Calculated properties

With HSE06+D3, we obtain for C$_2$N$_4$S$_2$ (C2/m) a unit-cell volume of 243.2 Å³ and a number of formula units Z of 2.
With r²SCAN+rVV10, we obtain for TlCuSnTe$_3$ (P2$_1$/m) a unit-cell volume of 363.6 Å³ and a number of atoms in the cell of 12.
Calculations on 2H-Ge with DFT (LDA) yield a unit-cell volume of 89.16 Å³, a number of atoms in the cell of 4 and a volume per atom of 22.29 Å³.
With r²SCAN+rVV10, we obtain for Ta$_4$S$_9$Cl$_8$ (I4mm) a unit-cell volume of 1049 Å³ and a number of formula units Z of 2.